Simulation summary

Calculations on Pt<sub>6</sub>MoZn (space group P4/mmm) with SOGGA yield a unit cell volume of 116.8 Å³ and a number of formula units Z of 1.
Calculations on Zn<sub>2</sub>Au<sub>4</sub>Pd<sub>3</sub> (space group Immm) with r2SCAN meta-GGA yield a unit cell volume (Z = 2) of 290.0 Å³.
Calculations on Ca<sub>2</sub>Sr<sub>7</sub>Ba<sub>2</sub> (space group C2/m) with r2SCAN meta-GGA yield a unit cell volume of 1253 Å³ and a number of formula units Z of 2.
With DFT-LDA, we obtain for ilmenite CdTiO3 (space group R-3) a unit-cell volume (hexagonal axes, Z = 6) of 343.6 Å³ and a volume per atom of 11.45 Å³.
With r2SCAN+U, we obtain for CrF<sub>3</sub> (space group Imma) a cell volume V (16 atoms) of 200.2 Å³.
Calculations on ZnCdS<sub>2</sub> (space group I-42d) with rev-vdW-DF2 yield a unit-cell volume of 359.8 Å³ and a number of formula units Z of 4.
With GGA-PBEsol, we obtain for U2CoPtPb (space group Pmc21) a volume of the conventional unit cell (10 atoms) of 197.4 Å³ and a volume per atom of 19.74 Å³.
With PBE+U, we obtain for molybdite (MoO<sub>3</sub>) (remark: it relaxed far from the starting structure) a volume of the unit cell of 242.7 Å³ and a number of formula units Z of 4.
Calculations on ZnPtMg (space group Imma) with GGA-PBEsol yield a unit-cell volume of 191.0 Å³, a number of formula units Z of 4 and a volume per atom of 15.92 Å³.
With PET-MAD-S 1.6 (machine-learned potential), we obtain for delafossite GaCuO<sub>2</sub> a unit-cell volume (hexagonal axes) of 130.9 Å³ and a number of formula units Z of 3.
Calculations on Ni<sub>5</sub>Si<sub>2</sub> (space group Cccm) with r2SCAN meta-GGA yield a volume of the unit cell (Z = 4) of 303.2 Å³.
With HSE06 hybrid DFT, we obtain for Be<sub>2</sub>CuBS<sub>4</sub> (space group I-4) a cell volume V (16 atoms) of 228.5 Å³.